HSE06 run on CdBe4Te5 in I-4m2 finished: theoretical band gap = 2.5 eV
r2SCAN shifted to the HSE06 gap run on Zn2RhF8 in C2/m finished: theoretical onset above band gap = 0.12 eV, onset of direct absorption at 10 per μm = 2.40 eV, direct absorption at 589 nm = 0.00 per μm, efficiency of an ideal solar cell 0.5 μm thick by direct absorption = 7.9 %
HSE06 with spin–orbit coupling run on ordered CuGaTe1.5S0.5 in C2, holes finished: Seebeck coefficient at 900 K (doping 1e+18 per cm³) = 634 μV/K, Seebeck coefficient at 900 K (doping 1e+19 per cm³) = 438 μV/K, Seebeck coefficient at 900 K (doping 1e+20 per cm³) = 250 μV/K, Seebeck coefficient at 900 K (doping 1e+21 per cm³) = 110 μV/K
LDA run on Cu4TiS4 in I-42m finished: volume = 16 Å³/atom